When RbZnSO4Cl (P2_1/c) is calculated with r²SCAN, the shear modulus G is 11.5 GPa, the E is 28.9 GPa, the Poisson's ratio is 0.26, the calculated density is 3.21 g/cm3, the bulk modulus under hydrostatic loading is 18.6 GPa and the elastic anisotropy (universal index) is 1.1. We ran a dielectric-dependent hybrid + spin-orbit coupling on β-(Al0.125Ga0.875)2O3/β-Ga2O3, strained to β-Al0.5In0.25Ga1.25O3 (001) (remark: this method failed a lab check: barrier for holes) and found that its band offset VBM(β-(Al0.125Ga0.875)2O3) − VBM(β-Ga2O3) is 0.00303 eV. We ran r²SCAN on inverse perovskite AlSc3C and found that its mean Sc Bader volume is 11.9 Å³, its mean Al Bader volume is 37.7 Å³ and its mean C Bader volume is 17.8 Å³. We ran r²SCAN on Zn3Pt12Co (P4/mmm) and found that its Co 3d partial density of states at the Fermi level per eV per Co atom is 0.63, its Pt 5d partial density of states at the Fermi level per eV per Pt atom is 0.80 and its Zn 3d partial density of states at the Fermi level per eV per Zn atom is 0.013. When PdCaO3 (P6_322) is calculated with r²SCAN, the O quadrupolar coupling constant CQ (absolute value) is 8.67 MHz and the highest ν_NQR(O) is 2.60 MHz. We ran RPA+ on r²SCAN's orbitals on interstitial vanadium diffusion in orthorhombic disilicon dinitride oxide (doubly positive, unpaired electrons: 3) (remark: this method missed its lab check) and found that its activation energy for migration along [0 0 1] is 0.76 eV. When conduction-band electrons in LaTeCl (P4/nmm) is calculated with r²SCAN + spin-orbit coupling (remark: The undoped crystal's own electrons and holes change the coefficient by 10 μV/K or more up to 10¹⁸ per cm³ at 900 K, and the second set's often at heavier doping and lower temperature too. Those values hang on the gap, and on giving electrons and holes the same relaxation time. r2SCAN usually makes a gap too narrow. HSE06 gives these bands a gap of 0.89 eV), the largest ratio of power factor to scattering time at 300 K is 3.1 ×10¹⁰ W/(m K² s), the largest ratio of power factor to scattering time at 600 K is 8.3 ×10¹⁰ W/(m K² s) and the largest ratio of power factor to scattering time at 900 K is 14 ×10¹⁰ W/(m K² s). We ran r²SCAN+rVV10 with HSE06 band edges on Cr(110) deposited on YPO4(100) (zircon type) and found that its ΦBn is 3.31 eV.